Measured properties

- I (298.15 K): standard entropy (experimental) 6.9839 k_B per atom